Calculated properties

* Ti2SiC [P63/mmc], interstitial N: DFT (r2SCAN) relaxation volume of one N interstitial 5.7 Å3, change in total cell magnetisation on addition of one nitrogen atom 0.00 μB